First-principles data

compound & symmetry & case & theory & remark & surface energy [J/m2] \\
\hline
PtCu & Pmc2$_{1}$, #26 & (110) surface plane, 7.9 Å thin film & hybrid DFT (HSE06) & doubtful: it includes the strain energy of another functional's geometry & 1.84 \\